r2SCAN run on LiScHf4Zr15O39 [P1, No. 1], (010) surface (remark: may be polar) finished: specific surface energy = 1.3 J m-2
r2SCAN run on Pd6CuGa2 [P42/mnm, No. 136], (301) surface finished: specific surface energy = 1.4 J m-2
r2SCAN run on HgCdAs2P2 [P41], (103) surface (remark: may be polar) finished: specific surface energy = 0.5 J m-2
r2SCAN run on Tb2Zn2Ga3 [Cmcm], (131) surface finished: specific surface energy = 1.2 J m-2
r2SCAN run on CoRu [Pmma, No. 51], (111) surface finished: specific surface energy = 2.6 J m-2
r2SCAN run on Sc2BiSe [R-3m, No. 166], (0001) surface, top layer half a layer of Se, then Sc finished: specific surface energy = 1.1 J m-2
r2SCAN run on Cd2MnTe3 [P3m1], (01-13) surface finished: specific surface energy = 0.3 J m-2
r2SCAN run on TbIn3F6 [R3, No. 146], (10-14) surface finished: specific surface energy = 0.1 J m-2
r2SCAN run on SrRh12B6 [R-3m, No. 166], (0001) surface finished: specific surface energy = 2.0 J m-2
r2SCAN run on KAgTa2Si4O14 [P21, No. 4], (001) surface finished: specific surface energy = 0.6 J m-2
r2SCAN run on NaSr6O6F [R-3, No. 148], (3-2-12) surface finished: specific surface energy = 0.6 J m-2
r2SCAN run on Mg2CdZn2S5 [I-4m2, No. 119], (001) surface finished: specific surface energy = 0.7 J m-2